DFT results

matlockite-type SrFCl (space group P4/nmm) was studied in rev-vdW-DF2, where its unit cell volume equals 118.2 Å³ and its number of atoms in the cell equals 6.